DFT results

## monoclinic MgSnF₆ in C2/m, No. 12
rev-vdW-DF2 results
unit cell volume: 231.4 Å³
number of atoms in the cell: 16

## orthorhombic LiHF in Fmmm, No. 69
r2SCAN+rVV10 results
unit cell volume: 199.7 Å³
number of atoms in the cell: 24
volume per atom: 8.320 Å³

## monoclinic CuInSeS in Cc, No. 9
DFT (PBEsol) results
unit cell volume: 357.4 Å³
number of atoms in the cell: 16

## orthorhombic Zr₃HfN₄ in Cmmm, No. 65
PET-OMat-S (machine-learned potential) results
unit cell volume: 192.3 Å³
number of formula units Z: 2

## tetragonal Rh₂H₃ in P4̄m2, No. 115
DFT (PBEsol) results
cell volume V (5 atoms): 37.15 Å³

## Au in Fm-3m
MS2 results
unit cell volume (4 atoms): 67.54 Å³

## monoclinic In₃Al₂P₅ in C2/m, No. 12
PET-MAD-S 1.6 (machine-learned potential) results
cell volume V: 375.6 Å³
number of formula units Z: 2

## monoclinic YO(OH)
DFT (r2SCAN) results
volume of the conventional unit cell (8 atoms): 88.32 Å³
volume per atom: 11.04 Å³

## zinc-blende GaP in F-43m
DFT (PBEsol) results
volume of the unit cell (8 atoms): 160.8 Å³

## Na3RbF4 in Cmmm
DFT (PBE) results
cell volume: 252.0 Å³
number of formula units Z: 2

## rhombohedral Sb₃As in R3̄m, No. 166
DFT (PBEsol) results
volume of the unit cell (hexagonal axes): 672.0 Å³
number of formula units Z: 6

## trigonal NaPrF₄ in P3, No. 143
r2SCAN+rVV10 results
unit cell volume (18 atoms): 237.1 Å³

## monoclinic Mg(ClO₄)₂ in P2₁/c, No. 14
r2SCAN+rVV10 results
conventional cell volume: 274.1 Å³
number of formula units Z: 2

## Zr2GaSb3 in P-4m2
r2SCAN+rVV10 results
volume of the conventional unit cell (Z = 1): 134.0 Å³

## tetragonal Sb in P4/mmm, No. 123
DFT (PBE) results
unit-cell volume: 30.06 Å³
number of atoms in the cell: 1

## tetragonal TaW₄Mo₅ in P4/mmm, No. 123
MACE-MPA-0 (machine-learned potential) results
volume of the unit cell (10 atoms): 160.5 Å³

## monoclinic ZnGa₂GeN₄ in Pc, No. 7
DFT (r2SCAN) results
unit-cell volume (16 atoms): 181.6 Å³
volume per atom: 11.35 Å³

## monoclinic CdHg₃Zn₂Se₆ in Cm, No. 8
Stillinger-Weber (force field) results
unit cell volume: 626.4 Å³
number of atoms in the cell: 24

## monoclinic CuP₂ in P2₁/c, No. 14
DFT (r2SCAN) results
unit cell volume (12 atoms): 191.6 Å³

## ilmenite TiSnO₃
DFT (r2SCAN) results
conventional cell volume (hexagonal axes): 483.0 Å³
number of formula units Z: 6

## tetragonal SrAg₆Ga₂ in P4/mmm, No. 123
DFT (r2SCAN) results
volume of the conventional unit cell (9 atoms): 177.8 Å³

## trigonal AcGaAlH in P3m1, No. 156
DFT (r2SCAN) results
volume of the unit cell (Z = 1): 79.64 Å³

## rhombohedral SrUO₄ in R3̄m, No. 166
DFT (PBE) results
volume of the unit cell (hexagonal axes, 18 atoms): 251.8 Å³

## tetragonal DySF in P4/nmm, No. 129
DFT (r2SCAN) results
unit cell volume: 96.30 Å³
number of formula units Z: 2

## chalcopyrite AgAlS₂ in I4̄2d, No. 122
hybrid DFT (HSE06) results
volume of the conventional unit cell (Z = 4): 341.5 Å³

## CsCl-type InRh in Pm3̄m, No. 221
PET-MAD-S 1.6 (machine-learned potential) results
unit cell volume: 33.00 Å³
number of formula units Z: 1
volume per atom: 16.50 Å³

## delafossite CuGaO₂ in R3̄m, No. 166
r2SCANh results
cell volume V (hexagonal axes, 12 atoms): 129.8 Å³
volume per atom: 10.82 Å³

## monoclinic Ni₂Cu₃Al in Pm, No. 6
PET-OMat-S (machine-learned potential) results
cell volume V (Z = 2): 142.4 Å³

## trigonal AgInRuH₆ in P312, No. 149
DFT-LDA results
unit cell volume: 85.44 Å³
number of formula units Z: 1

## monoclinic AgIn₂S₃I in Cm, No. 8
DFT (r2SCAN) results
cell volume (Z = 2): 397.9 Å³
volume per atom: 28.42 Å³

## wurtzite AlSb in P6₃mc, No. 186
SevenNet-0 (machine-learned potential) results
conventional cell volume: 121.0 Å³
number of atoms in the cell: 4
volume per atom: 30.25 Å³

## Na2HgSnS4 in I-4
DFT (r2SCAN) results
unit cell volume (Z = 2): 431.4 Å³
volume per atom: 26.96 Å³